Calculated properties

hybrid DFT (HSE06) gives MgNb2O4 (magnesium niobium oxide) (#57) a theoretical E_gap of 2.01 eV.
DFT (r2SCAN) gives intermetallic MgRhCuIn (#47) a C_abs/V of a small sphere in water (400–700 nm) of 21 μm²/μm³ and a C_abs/V of a small sphere in water (700–1350 nm) of 7.0 μm²/μm³.
r2SCAN with HSE06's shift gives amorphous Sn41In34Ga25 oxide (remark: a learned potential made the glass) a n at 633 nm of 2.058.
PET-OMat-S (machine-learned potential) predicts that intermetallic YbPdPb(10-10) (#189) (slab thickness = 6.8 Å) has a surface formation energy of 0.92 J/m2.
Stillinger-Weber (force field) gives Zn4HgS2Se3 (#160) (-0.8% (10-10) biaxial strain) a total energy per atom referenced to zero strain of 1.073 meV atom⁻¹ and a mean in-plane normal stress in the tension-positive convention of -0.944 GPa.
DFT (r2SCAN) gives intermetallic RhPt9Zn2 (#123) a per-atom electron population of the occupied Rh(4d) states of 8.2, a Rh 4d-band center vs. EF (occupied states) of -2.82 eV, a per-atom electron population of the occupied Pt(5d) states of 9.0, a Pt 5d-band center vs. EF (occupied states) of -3.47 eV, a per-atom electron population of the occupied Zn(3d) states of 10 and a Zn 3d-band center vs. EF (occupied states) of -7.22 eV.
r2SCAN+rVV10 predicts that K2NaIrCl6 (potassium sodium iridium chloride) (#87) has a CBM effective mass of 1.10 m₀.
DFT (r2SCAN) gives Ti2Ni2GaSb (titanium nickel gallium antimonide) (#122) (calculated at 600 K) a cubic anharmonic force as a percentage of the harmonic force at classical thermal displacements of 19, a four-phonon scattering as a percentage of all scattering of heat-carrying phonons of 5 and a percentage contribution of tunneling to thermal conductivity of 5.
r2SCAN+rVV10 predicts that Tl2AsF5 (#8) has a mass density of 7.03 g/cm^3, an energy relative to competing phases of 12 meV atom⁻¹ and a cohesive energy of the solid of 3.61 eV/atom.
r2SCAN+U predicts that Li3CrO4 (lithium chromium oxide) (#19) has a Curie temperature TC of 29 K, a TMF of 41 K, a Curie–Weiss temperature of 41 K, a magnon energy bandwidth of 40 meV, a spin wave stiffness D of 70 meV Å² and an exchange constant A of 0.33 pJ/m.
BEEF-vdW predicts that a neutral As interstitial in Sc5TiAs6 (C2/m) (36-atom cell) has an electronic density of states near the Fermi level (within about 0.4 eV) of 0.375 states/eV per atom.
PET-OMat-S (machine-learned potential) gives Cs2PuCl6 (P-3m1) (+2.4% biaxial strain in the (11-20) plane) a min. optical phonon freq. at Γ (imag. as negative) of 22.14 cm-1.
vdW-DF3-opt1 predicts that intermetallic Mg2ScAg (#216) has an electronic density of states near the Fermi level (within about 0.2 eV) of 0.613 states/eV per atom and an average Fermi velocity of 3.988 10⁵ m/s.
DFT (r2SCAN) gives CsK2AuO2 (cesium potassium gold oxide) (#62) a phonon free energy Fph(50 K) of 31 meV atom⁻¹, a phonon free energy Fph(100 K) of 25 meV atom⁻¹, a phonon free energy Fph(200 K) of 0.0 meV atom⁻¹, a phonon free energy Fph(298 K) of -34 meV atom⁻¹, a phonon free energy Fph(600 K) of -184 meV atom⁻¹ and a phonon free energy Fph(1000 K) of -440 meV atom⁻¹.
r2SCAN + spin-orbit coupling gives electrons in rucklidgeite (PbBi2Te4) (R-3m) (remark: The undoped crystal's own electrons and holes change the coefficient by 10 μV/K or more up to 10¹⁸ per cm³ at 300 K, up to 10¹⁹ at 600 K and up to 10²⁰ at 900 K, and the second set's often at heavier doping and lower temperature too. Those values, of which some even have their sign reversed, hang on the gap, and on giving electrons and holes the same relaxation time. r2SCAN usually makes a gap too narrow. HSE06 gives these bands a gap of 0.11 eV) a (S²σ/τ)_max at T = 300 K subject to abs(S) ≥ 100 μV/K of 3.4 ×10¹⁰ W/(m K² s) and a (S²σ/τ)_max at T = 600 K subject to abs(S) ≥ 100 μV/K of 6.1 ×10¹⁰ W/(m K² s).
r2SCAN+rVV10 gives Bi (0001) on top of SiGe (110) (remark: this method failed a lab check: work of separation) a work of separation W_sep of 0.840 J/m2.
DFT (r2SCAN) gives intermetallic La3Pt3In8 (#12) a per-atom electron population of the occupied In(5s) states of 1.1, an In 5s-band center vs. EF (occupied states) of -5.93 eV, a per-atom electron population of the occupied In(5p) states of 2.0 and an In 5p-band center vs. EF (occupied states) of -3.06 eV.
hybrid DFT (HSE06) gives intermetallic Ni2AuCuSn4 (#164) a theoretical E_gap of 0.00 eV.
DFT (r2SCAN) predicts that CuCrSnS4 (copper chromium tin sulfide) (#74) has a phonon free energy Fph(50 K) of 41 meV atom⁻¹, a phonon free energy Fph(100 K) of 39 meV atom⁻¹, a phonon free energy Fph(200 K) of 25 meV atom⁻¹, a phonon free energy Fph(298 K) of 2 meV atom⁻¹, a phonon free energy Fph(600 K) of -112 meV atom⁻¹ and a phonon free energy Fph(1000 K) of -321 meV atom⁻¹.
r2SCAN+rVV10 with HSE06 band edges predicts that Co at the In position in In2Te2Se (#9) (site 4a: 0.05 0.26 0.51) has a zero-phonon line for electron capture in charge state 0 of 1.33 eV, a relaxation energy E_rel (electron capture, initial charge 0) of 0.17 eV, a mean phonon energy ħω for electron capture at q = 0 of 19 meV, a lower limit on the Huang–Rhys factor for electron capture by a center of charge 0 of 9.0, a classical energy barrier to non-radiative electron capture by the defect in charge state 0 of 1.97 eV and an emission maximum assuming radiative electron capture by a center of charge 0 of 1.16 eV.
r2SCAN+rVV10 predicts that La2SeS (#59) has a heat of formation of -2.36 eV/atom.
HSE06 + spin-orbit coupling gives electrons in the conduction band of CdSe2O5 (#15) a 900 K Seebeck coefficient when doped to 1e+18 carriers per cubic centimeter of -713 μV/K, a 900 K Seebeck coefficient when doped to 1e+19 carriers per cubic centimeter of -515 μV/K, a 900 K Seebeck coefficient when doped to 1e+20 carriers per cubic centimeter of -318 μV/K and a 900 K Seebeck coefficient when doped to 1e+21 carriers per cubic centimeter of -134 μV/K.
DFT (r2SCAN) gives intermetallic TaPd5 (#12) a rigidity modulus of 69.8 GPa, a tensile modulus of 189 GPa, a negative ratio of transverse to axial strain of 0.35, a mass density of 13.1 g/cm^3, a bulk modulus B of 212 GPa and a universal elastic anisotropy index of 1.5.
DFT (r2SCAN) gives amorphous Hf58Al42 oxide (remark: a learned potential made the glass) a static relative permittivity εr of 16.113.
r2SCAN with HSE06 band edges gives an interstitial H atom in GaAl2N3 (gallium aluminum nitride) (#9) (under the most favorable growth conditions for the defect) a formation energy (charge +1, Fermi level at VBM) of -0.22 eV and a formation energy (charge -1, Fermi level at VBM) of 5.77 eV.
DFT (r2SCAN) gives GaTi2V2Se8 (gallium titanium vanadium selenide) (#44) an electron effective mass me* along the a direction of 0.73 m₀, an electron effective mass me* along the b direction of 0.80 m₀ and an electron m* (∥ c) of 1.8 m₀.
r2SCAN+rVV10 gives KLuBeTe3 (potassium lutetium beryllium telluride) (#63) a per-atom electron population of the occupied K(3p) states of 6.0, a mean energy of the filled potassium 3p states measured from the valence band edge of -14.16 eV, a per-atom electron population of the occupied Lu(5d) states of 1.9, a per-atom electron population of the occupied Lu(4f) states of 14, a mean energy of the filled lutetium 4f states measured from the valence band edge of -5.05 eV and a per-atom electron population of the occupied Te(5s) states of 1.7.
DFT (r2SCAN) gives intermetallic TaMo2 (#164) a mass density of 12.65 g/cm^3, an energy relative to competing phases of 66 meV atom⁻¹, a cohesive energy of the solid of 6.52 eV/atom and a D(EF) of 0.47 per eV per atom.
DFT (r2SCAN) predicts that NpRh2Si2 (neptunium rhodium silicide) (#139) has a per-atom electron population of the occupied Np(6d) states of 2.5, a Np 6d-band center vs. EF (occupied states) of -3.24 eV, a per-atom electron population of the occupied Np(5f) states of 4.1, a Np 5f-band center vs. EF (occupied states) of -0.87 eV, a per-atom electron population of the occupied Rh(4d) states of 8.3 and a Rh 4d-band center vs. EF (occupied states) of -3.40 eV.
DFT (r2SCAN) predicts that D022 TiAl3 (I4/mmm) has a density of states at the Fermi level of 0.39 per eV per atom.
DFT (r2SCAN) gives CaZrAs2 (calcium zirconium arsenide) (#166) a phonon-limited resistivity at 300 K along the most conductive direction (r2SCAN, with any spin-orbit correction) of 44.80 μΩ cm.
DFT (r2SCAN) gives intermetallic Mg5Zn3 (#140) an unscreened Drude plasma frequency ħω_p of 5.91 eV, a lowest plasmon energy of 11.49 eV, a −ε′/ε″ (633 nm) of 2.1, a percentage of solar radiation absorbed by an opaque slab of 13 %, a VLT (10 nm film) of 19 % and a hyperbolic bandwidth of 0.00 eV.